Calculated properties

Calculations on USeI [Pmmn] with r2SCAN+rVV10 yield a volume of the conventional unit cell of 227.4 Å³ and a number of atoms in the cell of 6.